At the r²SCAN level, BCsF₄ in I4/mcm (remark: without LO-TO splitting) shows a highest-frequency Γ mode without LO–TO splitting of 1069 cm^-1.